Computed values

YGaSi in Imma | DFT-r2SCAN | vibrational entropy at 50 K 8.4 J/(mol K) | vibrational entropy at 100 K 30.0 J/(mol K) | vibrational entropy at 200 K 66.9 J/(mol K) | vibrational entropy at 298 K 93.0 J/(mol K) | vibrational entropy at 600 K 142.8 J/(mol K) | vibrational entropy at 1000 K 180.3 J/(mol K)
K3VO(CO3)(O2)2 in Cm | DFT-r2SCAN | vibrational entropy at 50 K 32 J/(mol K) | vibrational entropy at 100 K 100 J/(mol K) | vibrational entropy at 200 K 214 J/(mol K) | vibrational entropy at 298 K 302 J/(mol K) | vibrational entropy at 600 K 485 J/(mol K) | vibrational entropy at 1000 K 638 J/(mol K)
CrVMoO7 in P-1 | r²SCAN+U | vibrational entropy at 50 K 15 J/(mol K) | vibrational entropy at 100 K 50 J/(mol K) | vibrational entropy at 200 K 126 J/(mol K) | vibrational entropy at 298 K 190 J/(mol K) | vibrational entropy at 600 K 332 J/(mol K) | vibrational entropy at 1000 K 451 J/(mol K)
Zn3P2S8 in P-4n2 | DFT-r2SCAN | vibrational entropy at 50 K 38 J/(mol K) | vibrational entropy at 100 K 113 J/(mol K) | vibrational entropy at 200 K 250 J/(mol K) | vibrational entropy at 298 K 354 J/(mol K) | vibrational entropy at 600 K 562 J/(mol K) | vibrational entropy at 1000 K 723 J/(mol K)
CaGd2O4 in Fd-3m | DFT-r2SCAN | vibrational entropy at 50 K 12.6 J/(mol K) | vibrational entropy at 100 K 43.4 J/(mol K) | vibrational entropy at 200 K 109.2 J/(mol K) | vibrational entropy at 298 K 163.1 J/(mol K) | vibrational entropy at 600 K 274.4 J/(mol K) | vibrational entropy at 1000 K 361.2 J/(mol K)
NaAlP2S6 in Fdd2 | DFT-r2SCAN | vibrational entropy at 50 K 23 J/(mol K) | vibrational entropy at 100 K 76 J/(mol K) | vibrational entropy at 200 K 177 J/(mol K) | vibrational entropy at 298 K 255 J/(mol K) | vibrational entropy at 600 K 414 J/(mol K) | vibrational entropy at 1000 K 537 J/(mol K)
Cs3InO3 in P2_1/c | r²SCAN+rVV10 | vibrational entropy at 50 K 52.5 J/(mol K) | vibrational entropy at 100 K 118.3 J/(mol K) | vibrational entropy at 200 K 209.3 J/(mol K) | vibrational entropy at 298 K 269.5 J/(mol K) | vibrational entropy at 600 K 385.0 J/(mol K) | vibrational entropy at 1000 K 473.2 J/(mol K)
Sr2HfO4 in P4_2/ncm | DFT-r2SCAN | vibrational entropy at 50 K 15.4 J/(mol K) | vibrational entropy at 100 K 53.9 J/(mol K) | vibrational entropy at 200 K 125.3 J/(mol K) | vibrational entropy at 298 K 179.9 J/(mol K) | vibrational entropy at 600 K 290.5 J/(mol K) | vibrational entropy at 1000 K 376.6 J/(mol K)